First-principles data

When Nd3CuSiS7 [P63] is calculated with r2SCAN+rVV10, the density is 4.85 g/cc and the decomposition energy (negative if stable) is -61 meV/atom. When it is measured, the density is 4.901 g/cm³ (hexagonal, calculated from X-ray cell).